ScIr4Zn3 (Im-3m, no. 229) by r²SCAN → density 14.77 g/cc, cohesive energy of the solid 5.04 eV atom⁻¹, density of states at the Fermi level 0.37 per eV per atom
LuZnGe (P6_3/mmc, no. 194) by r²SCAN → density 9.13 g/cc, E_hull (compound itself excluded from the hull) -45 meV/atom, cohesive energy of the solid 3.89 eV atom⁻¹, density of states at the Fermi level 0.14 per eV per atom
BaAgSeF (P4/nmm) by r2SCAN+rVV10 → density 6.48 g/cc, E_hull (compound itself excluded from the hull) -64 meV/atom, cohesive energy of the solid 4.55 eV atom⁻¹
ScVO3 (Cc) by r²SCAN → density 4.43 g/cc, cohesive energy of the solid 6.66 eV atom⁻¹
LiSrAsO4 (I-4, no. 82) by r²SCAN → density 4.06 g/cc, E_hull (compound itself excluded from the hull) 24 meV/atom, cohesive energy of the solid 4.85 eV atom⁻¹
V2O2(OH)3 (Cm, no. 8) by r²SCAN → density 3.55 g/cc, cohesive energy of the solid 5.00 eV atom⁻¹; vs measured: V2O2(OH)3 (haggite, C2/m): density 3.53 g/cm³
iron(III) antimonate (Cm, no. 8) by PBE+U → density 5.78 g/cc; vs measured: FeSbO4 (rutile, P42/mnm): density 6 g/cm³ (powder)
Sc3Si5 (P-62m, no. 189) by r²SCAN → density 3.42 g/cc, E_hull (compound itself excluded from the hull) 26 meV/atom, cohesive energy of the solid 5.05 eV atom⁻¹, density of states at the Fermi level 0.40 per eV per atom
Li2HgSiO4 (Pnma, no. 62) by r²SCAN → density 5.65 g/cc, E_hull (compound itself excluded from the hull) 11 meV/atom, cohesive energy of the solid 4.60 eV atom⁻¹
ZrSeS2 (P2_1/m, no. 11) by r2SCAN+rVV10 → density 4.49 g/cc, E_hull (compound itself excluded from the hull) -4 meV/atom, cohesive energy of the solid 5.10 eV atom⁻¹
MnVO3 (R-3) by r2SCAN+rVV10 → density 4.98 g/cc, E_hull (compound itself excluded from the hull) -4 meV/atom, cohesive energy of the solid 5.84 eV atom⁻¹
LaVN2 (P4/mmm, no. 123) by GGA-PBE → density 6.57 g/cc, cohesive energy of the solid 6.19 eV atom⁻¹, density of states at the Fermi level 0.19 per eV per atom
CsTaAs2 (I-42d, no. 122) by r2SCAN+rVV10 → density 5.22 g/cc, E_hull (compound itself excluded from the hull) 294 meV/atom, cohesive energy of the solid 4.16 eV atom⁻¹
Ti2AsPo2 (R-3m, no. 166) by r2SCAN+rVV10 → density 8.02 g/cc, E_hull (compound itself excluded from the hull) -16 meV/atom, cohesive energy of the solid 4.33 eV atom⁻¹, density of states at the Fermi level 0.48 per eV per atom
ZrSnS3 (Pnma, no. 62) by r2SCAN+rVV10 → density 4.24 g/cc, E_hull (compound itself excluded from the hull) -15 meV/atom, cohesive energy of the solid 5.04 eV atom⁻¹; vs measured: density 4.302 g/cm³ (orthorhombic, calculated from X-ray cell)
LaMgSnH (P-6m2, no. 187) by GGA-PBE → density 5.50 g/cc, E_hull (compound itself excluded from the hull) -15 meV/atom, cohesive energy of the solid 3.37 eV atom⁻¹